First-principles data

With r²SCAN + spin-orbit coupling, we obtain for GeP2Se6 [R3, No. 146] (remark: The undoped crystal's own electrons and holes change the coefficient by 10 μV/K or more up to 10¹⁸ per cm³ at 600 K and up to 10²⁰ at 900 K, and the second set's often at heavier doping and lower temperature too. Those values, of which some even have their sign reversed, hang on the gap, and on giving electrons and holes the same relaxation time. r2SCAN usually makes a gap too narrow. HSE06 gives these bands a gap of 1.01 eV) an intrinsic electrical conductivity in the a direction divided by the relaxation time at 600 K of 0.038 ×10¹⁸ per Ω m s, an intrinsic electrical conductivity in the a direction divided by the relaxation time at 900 K of 0.39 ×10¹⁸ per Ω m s, an undoped electrical conductivity over relaxation time along the c axis at 600 K of 0.021 ×10¹⁸ per Ω m s and an undoped electrical conductivity over relaxation time along the c axis at 900 K of 0.21 ×10¹⁸ per Ω m s.
With DFT (r2SCAN), we obtain for the 119Sn Mössbauer resonance in Sn2PdRuNb2 [I-42d, No. 122] a Sn isomer shift relative to CaSnO3 or SnO2 of 1.49 mm/s, a Sn quadrupole splitting of 0.27 mm/s, a V_zz at the Sn nucleus of -2.92 ×10²¹ V/m² and an asymmetry parameter η of the Sn EFG tensor of 0.80.
Calculations on PaCaRb2Te4 [P2/m, No. 10] with hybrid DFT (HSE06) yield a calculated smallest valence-to-conduction band separation at the same k-point of 2.07 eV.
With r²SCAN+rVV10, we obtain for Zr2Te2Se [P-3m1, No. 164] a lightness (L*) of 71, a CIELAB a* of 4, a b* coordinate in CIELAB colour space of 0.00 and a C* (CIELAB color) of 4.